formula & symmetry & functional & result \\
\hline
triclinic Ag$_{2}$ScGaSSe$_{3}$ & P1, #1 & SG4 & cell volume V 193.5 Å³; number of atoms in the cell 8 \\
orthorhombic AuSi & Imma, #74 & r2SCAN meta-GGA & cell volume V (8 atoms) 215.4 Å³ \\
trigonal BaI$_{2}$ & P$\bar{3}$m1, #164 & PBEsol+D3(BJ) & cell volume V 140.5 Å³; number of formula units Z 1 \\
orthorhombic Ti$_{2}$NbTaN$_{4}$ & Cmmm, #65 & PET-MAD-S 1.6 (machine-learned potential) & cell volume V 162.5 Å³; number of formula units Z 2 \\
tetragonal WGe$_{2}$ & I4/mmm, #139 & MACE-MPA-0 (machine-learned potential) & cell volume V 92.92 Å³; number of atoms in the cell 6; volume per atom 15.49 Å³ \\
beta-PbF$_{2}$ & - & SevenNet-0 (machine-learned potential) & cell volume V (Z = 4) 216.1 Å³; volume per atom 18.01 Å³ \\
tetragonal Ta$_{8}$CoSi$_{3}$ & P422, #89 & DFT-LDA & cell volume V 184.3 Å³; number of atoms in the cell 12 \\
rhombohedral MnFe$_{2}$O$_{4}$ & R3m, #160 & r2SCAN meta-GGA & cell volume V (hexagonal axes) 450.7 Å³; number of atoms in the cell 42; volume per atom 10.73 Å³ \\